First-principles data

r2SCAN, harmonic, at constant volume predicts that O15 Te3 W2 (R-3c, no. 167) (element: Te) has a harmonic heat capacity at 298 K by r2SCAN of 360 J/(mol K).
r2SCAN, harmonic, at constant volume gives Li2 N2 Zr1 (P-3m1, no. 164) a harmonic heat capacity at 298 K by r2SCAN of 88.5 J/(mol K).
r2SCAN, harmonic, at constant volume predicts that Cu3 K1 S2 (P-3m1, no. 164) (element: K) has a harmonic heat capacity at 298 K by r2SCAN of 138.0 J/(mol K).
r2SCAN, harmonic, at constant volume predicts that H1 Li1 Pd1 (P4/mmm, no. 123) (element: H) has a harmonic heat capacity at 298 K by r2SCAN of 51.3 J/(mol K).